Computed values

## PtCo3Al4 (space group Im-3m)
PBEsol results
unit-cell volume: 194.5 Å³
number of atoms in the cell: 16

## C<sub>2</sub>Gd<sub>2</sub>O<sub>7</sub> (space group P321, #150)
HSE06 results
volume of the conventional unit cell: 401.6 Å³
number of atoms in the cell: 33